{"compound": "C10H16Ag2I4N4", "space_group": "P-1", "system": "holes", "method": "HSE06 with spin–orbit coupling", "Seebeck coefficient at 300 K (doping 1e+18 per cm³) [μV/K]": 614, "Seebeck coefficient at 300 K (doping 1e+19 per cm³) [μV/K]": 416, "Seebeck coefficient at 300 K (doping 1e+20 per cm³) [μV/K]": 219, "Seebeck coefficient at 300 K (doping 1e+21 per cm³) [μV/K]": 48}
{"compound": "PaNCl", "space_group": "Pmmn", "method": "r²SCAN+rVV10", "hole mass within layers [m_e]": 3.2, "hole density of states mass [m_e]": 11, "effective density of valence states at 300 K [per cm³]": 8.7e+20, "distance to the next valence band of its spin [eV]": 0.00, "distance to the valence top of the other spin [eV]": 2.78}
{"compound": "Fe3IrPd12", "space_group": "P4/mmm", "method": "r²SCAN", "states at the Fermi level per eV per atom of its element (Fe 3d)": 0.64, "states at the Fermi level per eV per atom of its element (Pd 4d)": 0.48, "states at the Fermi level per eV per atom of its element (Ir 5d)": 1.83}
{"compound": "CaNiNpO6", "space_group": "C2/c", "method": "r²SCAN+U", "energy of formation [eV per atom]": -2.40}